Cr3Fe2Si2 (R3m); DFT-r2SCAN; resistivity times mean free path along worst axis 72.9 ×10⁻¹⁶ Ω m²; spin polarisation of current 21 %